First-principles data

| Compound | Symmetry | Case | Theory | Remark | Result |
|---|---|---|---|---|---|
| half-Heusler ScNiSb | - | p-type conduction | r2SCAN with spin–orbit coupling | The undoped crystal's own electrons and holes change the coefficient by 10 μV/K or more up to 10¹⁹ per cm³ at 600 K and up to 10²⁰ at 900 K, and the second set's often at heavier doping and lower temperature too. Those values hang on the gap, and on giving electrons and holes the same relaxation time. HSE06 gives these bands a gap of 0.35 eV | S at carrier concentration 1e+18 cm⁻³ and T = 300 K 491 μV K⁻¹; S at carrier concentration 1e+19 cm⁻³ and T = 300 K 304 μV K⁻¹; S at carrier concentration 1e+20 cm⁻³ and T = 300 K 137 μV K⁻¹; S at carrier concentration 1e+21 cm⁻³ and T = 300 K 38 μV K⁻¹ |
| zirconium pentatelluride | No. 63 | p-type conduction | r2SCAN with spin–orbit coupling | The undoped crystal's own electrons and holes change the coefficient by 10 μV/K or more up to 10¹⁹ per cm³ at 300 K, up to 10²⁰ at 600 K and up to 10²⁰ at 900 K, and the second set's often at heavier doping and lower temperature too. Those values, of which some even have their sign reversed, hang on the gap, and on giving electrons and holes the same relaxation time. r2SCAN usually makes a gap too narrow. HSE06 gives these bands a gap of 0.07 eV | S at carrier concentration 1e+19 cm⁻³ and T = 300 K 119 μV K⁻¹; S at carrier concentration 1e+20 cm⁻³ and T = 300 K 83 μV K⁻¹ |
| niobium tetratelluride | No. 124 | p-type conduction | r2SCAN with spin–orbit coupling | The undoped crystal's own electrons and holes change the coefficient by 10 μV/K or more up to 10²¹ per cm³ at 300 K, up to 10²¹ at 600 K and up to 10²¹ at 900 K, and the second set's often at heavier doping and lower temperature too. Those values, of which some even have their sign reversed, hang on the overlap, and on giving electrons and holes the same relaxation time. r2SCAN can close a real gap. HSE06 gives these bands no gap | S at carrier concentration 1e+18 cm⁻³ and T = 300 K -9 μV K⁻¹; S at carrier concentration 1e+19 cm⁻³ and T = 300 K -9 μV K⁻¹; S at carrier concentration 1e+20 cm⁻³ and T = 300 K -9 μV K⁻¹; S at carrier concentration 1e+21 cm⁻³ and T = 300 K -13 μV K⁻¹ |
| AgZnGaS3 | Cm | holes | r2SCAN with spin–orbit coupling | - | S at carrier concentration 1e+18 cm⁻³ and T = 300 K 602 μV K⁻¹; S at carrier concentration 1e+19 cm⁻³ and T = 300 K 404 μV K⁻¹; S at carrier concentration 1e+20 cm⁻³ and T = 300 K 211 μV K⁻¹; S at carrier concentration 1e+21 cm⁻³ and T = 300 K 50 μV K⁻¹ |
| SrBiCuOSe2 | No. 11 | CB electrons | r2SCAN with spin–orbit coupling | The undoped crystal's own electrons and holes change the coefficient by 10 μV/K or more up to 10¹⁹ per cm³ at 900 K, and the second set's often at heavier doping and lower temperature too. Those values hang on the gap, and on giving electrons and holes the same relaxation time. r2SCAN usually makes a gap too narrow. HSE06 gives these bands a gap of 1.40 eV | S at carrier concentration 1e+18 cm⁻³ and T = 300 K -541 μV K⁻¹; S at carrier concentration 1e+19 cm⁻³ and T = 300 K -343 μV K⁻¹; S at carrier concentration 1e+20 cm⁻³ and T = 300 K -148 μV K⁻¹; S at carrier concentration 1e+21 cm⁻³ and T = 300 K -9 μV K⁻¹ |
| magnesium iodate | No. 4 | p-type conduction | HSE06 with spin–orbit coupling | The holes are so heavy that they may hop rather than move in bands, which the calculation assumes | S at carrier concentration 1e+18 cm⁻³ and T = 300 K 733 μV K⁻¹; S at carrier concentration 1e+19 cm⁻³ and T = 300 K 535 μV K⁻¹; S at carrier concentration 1e+20 cm⁻³ and T = 300 K 338 μV K⁻¹; S at carrier concentration 1e+21 cm⁻³ and T = 300 K 153 μV K⁻¹ |
| GaGeAsS | No. 156 | CB electrons | HSE06 with spin–orbit coupling | - | S at carrier concentration 1e+18 cm⁻³ and T = 300 K -465 μV K⁻¹; S at carrier concentration 1e+19 cm⁻³ and T = 300 K -288 μV K⁻¹; S at carrier concentration 1e+20 cm⁻³ and T = 300 K -149 μV K⁻¹; S at carrier concentration 1e+21 cm⁻³ and T = 300 K -52 μV K⁻¹ |
| K3Cu3As2 | No. 166 | p-type conduction | r2SCAN with spin–orbit coupling | The undoped crystal's own electrons and holes change the coefficient by 10 μV/K or more up to 10¹⁸ per cm³ at 900 K, and the second set's often at heavier doping and lower temperature too. Those values hang on the gap, and on giving electrons and holes the same relaxation time. r2SCAN usually makes a gap too narrow. HSE06 gives these bands a gap of 2.04 eV | S at carrier concentration 1e+18 cm⁻³ and T = 300 K 576 μV K⁻¹; S at carrier concentration 1e+19 cm⁻³ and T = 300 K 382 μV K⁻¹; S at carrier concentration 1e+20 cm⁻³ and T = 300 K 213 μV K⁻¹; S at carrier concentration 1e+21 cm⁻³ and T = 300 K 112 μV K⁻¹ |